crystal, space group, system, functional, remark, result, measured
CaLaOsO6, P312, -, HSE06, -, computed smallest valence-to-conduction band separation at the same k-point 0.85 eV, -
LiMo2O4, Imma, -, r²SCAN+U+rVV10, -, computed smallest valence-to-conduction band separation at the same k-point 1.50 eV, -
sylvanite AgAuTe4, -, -, "HSE06, corrected for spin-orbit coupling", -, computed smallest valence-to-conduction band separation at the same k-point 0.87 eV, -
Ru2Ge3, P-4c2, -, HSE06, -, computed smallest valence-to-conduction band separation at the same k-point 0.77 eV; ρ 9.28 g/cm^3; E_compound − E_competing phases -85 meV/atom, "band gap = 0.34 eV (tetragonal high-temperature phase, high-temperature phase, gap derived from resistivity, resistivity vs temperature); Ru2Ge3 (orthorhombic Ru2Ge3 type, Pbcn): density = 9.23 g/cm³ (X-ray density)"
ZrV3O9, Cc, -, HSE06, -, computed smallest valence-to-conduction band separation at the same k-point 2.15 eV; ρ 2.89 g/cm^3; E_compound − E_competing phases 40 meV/atom, -
Cu2ZnPtO4, Cmmm, -, r²SCAN+U, -, computed smallest valence-to-conduction band separation at the same k-point 1.18 eV, -
Mg2HF3, Amm2, -, HSE06, -, computed smallest valence-to-conduction band separation at the same k-point 7.29 eV; computed band gap including spin-orbit coupling 7.29 eV, -
ReSbO6, P21/m, -, HSE06, -, computed smallest valence-to-conduction band separation at the same k-point 3.02 eV, -
NaCa2AsO, P4/mmm, -, HSE06, -, computed smallest valence-to-conduction band separation at the same k-point 1.67 eV; computed band gap including spin-orbit coupling 1.63 eV, -
CsSmCdSe3, Cmcm, on the r2SCAN+rVV10 structure, B3LYP, 4f levels left out, computed smallest valence-to-conduction band separation at the same k-point 3.37 eV, "band gap = 2.47 eV (single crystal, (010) face)"
Li2MnGeSe4, Pmn21, -, HSE06, -, computed smallest valence-to-conduction band separation at the same k-point 2.65 eV, -
barium nickel fluoride (BaNiF4), Cmc21, -, GW (G0W0@r²SCAN), -, computed smallest valence-to-conduction band separation at the same k-point 7.16 eV; computed band gap including spin-orbit coupling 7.11 eV; quasi-particle pole strength at the valence band top 0.73; Z factor at the conduction band edge 0.71, -
ZrSnO4, Pmmm, -, HSE06, -, computed smallest valence-to-conduction band separation at the same k-point 3.74 eV; computed band gap including spin-orbit coupling 3.75 eV; ρ 6.11 g/cm^3; E_compound − E_competing phases 33 meV/atom, -
C6H8N12Zn, P-1, -, r²SCAN+rVV10, -, computed smallest valence-to-conduction band separation at the same k-point 3.51 eV, -
diboron trisulfide (B2S3), P21/c, -, HSE06, -, computed smallest valence-to-conduction band separation at the same k-point 3.27 eV, -
CuCrO4, Pnma, -, HSE06, -, computed smallest valence-to-conduction band separation at the same k-point 2.98 eV, -
LiAgPuCl6, P-31c, -, HSE06, -, computed smallest valence-to-conduction band separation at the same k-point 1.99 eV, -
Fr2NaTiF6, C2/m, -, r²SCAN+U, -, computed smallest valence-to-conduction band separation at the same k-point 1.94 eV; computed band gap including spin-orbit coupling 1.93 eV, -
SrLa2Ta2N6, I4/mmm, -, HSE06, -, computed smallest valence-to-conduction band separation at the same k-point 0.87 eV; computed band gap including spin-orbit coupling 0.84 eV; computed minimum vertical band gap in the presence of SOC 0.86 eV, -
BH3Se, Pmc21, -, HSE06, -, computed smallest valence-to-conduction band separation at the same k-point 5.55 eV; computed band gap including spin-orbit coupling 5.42 eV, -
CrTa2O5N, P21, -, r²SCAN+U, -, computed smallest valence-to-conduction band separation at the same k-point 2.01 eV; computed band gap including spin-orbit coupling 1.93 eV, -
Na2PbTeSe, Cmcm, -, HSE06, -, computed smallest valence-to-conduction band separation at the same k-point 1.42 eV; computed band gap including spin-orbit coupling 0.43 eV; computed minimum vertical band gap in the presence of SOC 0.97 eV, -
strontium metasilicate (SrSiO3), P212121, -, HSE06, -, computed smallest valence-to-conduction band separation at the same k-point 6.61 eV; computed band gap including spin-orbit coupling 6.48 eV, -
CaSb2F12, P-1, -, GW (G0W0@r²SCAN), -, computed smallest valence-to-conduction band separation at the same k-point 10.13 eV; quasi-particle pole strength at the valence band top 0.80; Z factor at the conduction band edge 0.87; computed band gap including spin-orbit coupling 10.12 eV; computed minimum vertical band gap in the presence of SOC 10.12 eV, -
Cs2BaAs2O6, C2/m, -, HSE06, -, computed smallest valence-to-conduction band separation at the same k-point 5.24 eV; computed band gap including spin-orbit coupling 5.24 eV, -
C5H14AsF3O2P2, P-1, -, HSE06, -, computed smallest valence-to-conduction band separation at the same k-point 6.66 eV; computed band gap including spin-orbit coupling 6.62 eV, -
C24H22Mn3N28, C2, -, HSE06, -, computed smallest valence-to-conduction band separation at the same k-point 1.82 eV, -
Be2Br3Cl, Cm, -, r²SCAN+rVV10, -, computed smallest valence-to-conduction band separation at the same k-point 6.18 eV, -
C12H20S6, I41/a, -, HSE06, -, computed smallest valence-to-conduction band separation at the same k-point 4.72 eV; computed band gap including spin-orbit coupling 4.65 eV, -
In2AlSbSe6, C2/c, -, HSE06, -, computed smallest valence-to-conduction band separation at the same k-point 1.91 eV; computed band gap including spin-orbit coupling 1.82 eV; computed minimum vertical band gap in the presence of SOC 1.87 eV, -
C11H11ClN2O, P21, -, r²SCAN+rVV10, -, computed smallest valence-to-conduction band separation at the same k-point 2.85 eV, -
TlMg2SbO6, P-1, -, HSE06, -, computed smallest valence-to-conduction band separation at the same k-point 2.82 eV, -